DFT results

NiInBr3 (space group Pnma) by PBEsol -> unit cell volume 492.4 Å³, number of formula units Z 4
Hf3Co2Au3 (space group P-62m) by PET-OMat-S (machine-learned potential) -> cell volume (8 atoms) 136.3 Å³, volume per atom 17.04 Å³
TGG (Ga5Tb3O12) by PBEsol -> volume of the unit cell 1863 Å³, number of atoms in the cell 160, volume per atom 11.64 Å³
Mo4C3 (space group R3m) by r2SCAN -> unit cell volume (hexagonal axes) 235.3 Å³, number of atoms in the cell 21
Ca5SrSSe3Te2 (space group Cm) by SevenNet-0 (machine-learned potential) -> cell volume 698.9 Å³, number of formula units Z 2, volume per atom 29.12 Å³
Hf2Zr2RuRh3 (space group Cm) by MACE-MPA-0 (machine-learned potential) -> cell volume 573.9 Å³, number of formula units Z 4
Tl2CSe2S (space group Cc) by PBEsol -> unit cell volume (Z = 4) 599.4 Å³, volume per atom 24.97 Å³
TaTi3C2Ge2 (space group Pmm2) by PBEsol -> unit cell volume (Z = 1) 111.6 Å³